First-principles data

We ran r2SCAN meta-GGA on WMoGe4 in P4/mmm, no. 123 and found that its cell volume is 90.26 Å³ and its number of atoms in the cell is 6.
When cubic BaTiO3 is calculated with AM05, the cell volume is 63.05 Å³ and the number of atoms in the cell is 5.
When In4GaP4Sb in R3m, no. 160 is calculated with PET-MAD-S 1.6 (machine-learned potential), the cell volume (hexagonal axes) is 787.1 Å³ and the number of atoms in the cell is 30.
When Ca2MnO4 in I41/acd is calculated with r2SCAN+U, the cell volume (Z = 8) is 645.1 Å³ and the volume per atom is 11.52 Å³.
When La2YLuO6 in Pm, no. 6 is calculated with MACE-MPA-0 (machine-learned potential), the cell volume is 149.3 Å³, the number of atoms in the cell is 10 and the volume per atom is 14.93 Å³.
When K2CdBrCl3 in Cm is calculated with PET-OMAD-S (machine-learned potential), the cell volume (14 atoms) is 397.6 Å³ and the volume per atom is 28.40 Å³.
When V2AuCu in P4mm, no. 99 is calculated with r2SCAN meta-GGA, the cell volume is 55.65 Å³ and the number of formula units Z is 1.
We ran r2SCAN+rVV10 on Ga2SiS5 in P2 and found that its cell volume (64 atoms) is 1359 Å³ and its volume per atom is 21.23 Å³.
We ran r2SCAN meta-GGA on Mg2ZrSe4 in Cmmm, no. 65 and found that its cell volume is 329.3 Å³ and its number of atoms in the cell is 14.
We ran DFT (PBEsol) on InAlS3 in Cm, no. 8 and found that its cell volume is 412.9 Å³, its number of atoms in the cell is 20 and its volume per atom is 20.64 Å³.
We ran r2SCAN meta-GGA on Fr2Se3 in Cmc21 and found that its cell volume is 823.6 Å³ and its number of formula units Z is 4.
When Ti3Cd in P6_3/mmc, no. 194 is calculated with vdW-DF2, the cell volume (8 atoms) is 152.1 Å³ and the volume per atom is 19.02 Å³.